TlSc(SeO₄)₂ (C2/m)
functional: r2SCAN shifted to the HSE06 gap
lowest photon energy with direct absorption coefficient α_dir ≥ 1 μm⁻¹: 5.35 eV
theoretical absorption onset relative to the band gap: 0.25 eV
lowest photon energy with direct absorption coefficient α_dir ≥ 10 μm⁻¹: 6.17 eV
α at 589 nm (direct transitions only): 0.00 per μm
photovoltaic efficiency limit of a 0.5 μm film from direct optical transitions: 0.0 %

Cs₂U₂W₂O₁₃ (P1̄)
functional: r2SCAN shifted to the HSE06 gap
lowest photon energy with direct absorption coefficient α_dir ≥ 1 μm⁻¹: 3.95 eV
theoretical absorption onset relative to the band gap: 0.00 eV
lowest photon energy with direct absorption coefficient α_dir ≥ 10 μm⁻¹: 4.42 eV
α at 589 nm (direct transitions only): 0.00 per μm
photovoltaic efficiency limit of a 0.5 μm film from direct optical transitions: 0.0 %

Hf(Se2O5)(SeO4) (Cc)
functional: r2SCAN shifted to the HSE06 gap
lowest photon energy with direct absorption coefficient α_dir ≥ 1 μm⁻¹: 5.46 eV
theoretical absorption onset relative to the band gap: 0.03 eV
lowest photon energy with direct absorption coefficient α_dir ≥ 10 μm⁻¹: 5.58 eV
α at 589 nm (direct transitions only): 0.00 per μm
photovoltaic efficiency limit of a 0.5 μm film from direct optical transitions: 0.0 %

KDySiS₄ (P2₁)
functional: r2SCAN shifted to the HSE06 gap
remark: 4f levels left out
lowest photon energy with direct absorption coefficient α_dir ≥ 1 μm⁻¹: 4.13 eV
theoretical absorption onset relative to the band gap: 0.25 eV
lowest photon energy with direct absorption coefficient α_dir ≥ 10 μm⁻¹: 4.56 eV
α at 589 nm (direct transitions only): 0.00 per μm
photovoltaic efficiency limit of a 0.5 μm film from direct optical transitions: 0.0 %

Y₄Al₂O₉ (P2₁/c)
functional: r2SCAN shifted to the HSE06 gap
lowest photon energy with direct absorption coefficient α_dir ≥ 1 μm⁻¹: 6.28 eV
theoretical absorption onset relative to the band gap: 0.16 eV
lowest photon energy with direct absorption coefficient α_dir ≥ 10 μm⁻¹: 7.00 eV
α at 589 nm (direct transitions only): 0.00 per μm
photovoltaic efficiency limit of a 0.5 μm film from direct optical transitions: 0.0 %

C₆H₆O₃ (P1̄)
functional: r2SCAN+rVV10 shifted to the HSE06 gap
lowest photon energy with direct absorption coefficient α_dir ≥ 1 μm⁻¹: 4.07 eV
theoretical absorption onset relative to the band gap: 0.24 eV
lowest photon energy with direct absorption coefficient α_dir ≥ 10 μm⁻¹: 4.09 eV
α at 589 nm (direct transitions only): 0.00 per μm
photovoltaic efficiency limit of a 0.5 μm film from direct optical transitions: 0.0 %

C₇H₈IN (P2₁2₁2₁)
functional: r2SCAN+rVV10 shifted to the HSE06 gap
lowest photon energy with direct absorption coefficient α_dir ≥ 1 μm⁻¹: 4.29 eV
theoretical absorption onset relative to the band gap: 0.13 eV
lowest photon energy with direct absorption coefficient α_dir ≥ 10 μm⁻¹: 4.40 eV
α at 589 nm (direct transitions only): 0.00 per μm
photovoltaic efficiency limit of a 0.5 μm film from direct optical transitions: 0.0 %

KAgTiF₆ (P312)
functional: r2SCAN shifted to the HSE06 gap
lowest photon energy with direct absorption coefficient α_dir ≥ 1 μm⁻¹: 4.64 eV
theoretical absorption onset relative to the band gap: 0.02 eV
lowest photon energy with direct absorption coefficient α_dir ≥ 10 μm⁻¹: 4.68 eV
α at 589 nm (direct transitions only): 0.00 per μm
photovoltaic efficiency limit of a 0.5 μm film from direct optical transitions: 0.0 %